Calculated properties

compound, symmetry, method, remark, result
Ba8AuGa2, "C2/m, #12", DFT-r2SCAN, -, 44 component of the elastic stiffness tensor in Voigt notation 11.2 GPa; 55 component of the elastic stiffness tensor in Voigt notation 6.1 GPa; 66 component of the elastic stiffness tensor in Voigt notation 12.5 GPa; 15 component of the elastic stiffness tensor in Voigt notation -2.8 GPa; 25 component of the elastic stiffness tensor in Voigt notation 0.0 GPa; 35 component of the elastic stiffness tensor in Voigt notation -2.8 GPa
MgSc2HfN4, P2/m, DFT-r2SCAN, -, 44 component of the elastic stiffness tensor in Voigt notation 159 GPa; 55 component of the elastic stiffness tensor in Voigt notation 156 GPa; 66 component of the elastic stiffness tensor in Voigt notation 161 GPa; 15 component of the elastic stiffness tensor in Voigt notation 8.9 GPa; 25 component of the elastic stiffness tensor in Voigt notation -20.6 GPa; 35 component of the elastic stiffness tensor in Voigt notation -13.3 GPa
K2Ce(PO4)2, P21/c, DFT-r2SCAN, -, 44 component of the elastic stiffness tensor in Voigt notation 31.4 GPa; 55 component of the elastic stiffness tensor in Voigt notation 29.7 GPa; 66 component of the elastic stiffness tensor in Voigt notation 46.5 GPa; 15 component of the elastic stiffness tensor in Voigt notation 7.7 GPa; 25 component of the elastic stiffness tensor in Voigt notation 5.1 GPa; 35 component of the elastic stiffness tensor in Voigt notation -0.3 GPa
lanthanum heptatantalate, "P-6c2, #188", DFT-r2SCAN, -, 11 component of the elastic stiffness tensor in Voigt notation 247 GPa; 12 component of the elastic stiffness tensor in Voigt notation 241 GPa; 13 component of the elastic stiffness tensor in Voigt notation 103 GPa; 33 component of the elastic stiffness tensor in Voigt notation 424 GPa; 44 component of the elastic stiffness tensor in Voigt notation 81.0 GPa
CoNi3Pt, "P2_1/m, #11", DFT-r2SCAN, -, 11 component of the elastic stiffness tensor in Voigt notation 312 GPa; 12 component of the elastic stiffness tensor in Voigt notation 166 GPa; 13 component of the elastic stiffness tensor in Voigt notation 175 GPa; 22 component of the elastic stiffness tensor in Voigt notation 324 GPa; 23 component of the elastic stiffness tensor in Voigt notation 165 GPa; 33 component of the elastic stiffness tensor in Voigt notation 341 GPa
LaPtGa2Al4, "P4/mmm, #123", DFT-r2SCAN, -, 11 component of the elastic stiffness tensor in Voigt notation 197 GPa; 12 component of the elastic stiffness tensor in Voigt notation 41.8 GPa; 13 component of the elastic stiffness tensor in Voigt notation 66.3 GPa; 33 component of the elastic stiffness tensor in Voigt notation 169 GPa; 44 component of the elastic stiffness tensor in Voigt notation 69.7 GPa; 66 component of the elastic stiffness tensor in Voigt notation 52.1 GPa
YInTe3, "Ama2, #40", r²SCAN+rVV10, elastically unstable, 11 component of the elastic stiffness tensor in Voigt notation 55.0 GPa; 12 component of the elastic stiffness tensor in Voigt notation 10.1 GPa; 13 component of the elastic stiffness tensor in Voigt notation 14.9 GPa; 22 component of the elastic stiffness tensor in Voigt notation 18.7 GPa; 23 component of the elastic stiffness tensor in Voigt notation 4.2 GPa; 33 component of the elastic stiffness tensor in Voigt notation 53.4 GPa
Ag2ZnO2, "P4_32_12, #96", DFT-r2SCAN, -, 11 component of the elastic stiffness tensor in Voigt notation 127 GPa; 12 component of the elastic stiffness tensor in Voigt notation 77.7 GPa; 13 component of the elastic stiffness tensor in Voigt notation 104 GPa; 33 component of the elastic stiffness tensor in Voigt notation 169 GPa; 44 component of the elastic stiffness tensor in Voigt notation 37.0 GPa; 66 component of the elastic stiffness tensor in Voigt notation 23.9 GPa